When the Ga–La complex (Ga_{Hf}–La_{Hf}) in ordered Hf0.5Zr0.5O2 in Pc, No. 7 (alloy with ordered site occupancy) is calculated with hybrid DFT (HSE06) (remark: the host may rearrange around Ga_Hf–La_Hf(+1); a lower state of Ga_Hf–La_Hf(+1) may be missing; the host may rearrange around Ga_Hf(+1); the host may rearrange around La_Hf(+2)), the association energy (isolated defects minus complex) for Fermi level at the host's own trapped hole's level is 1.34 eV.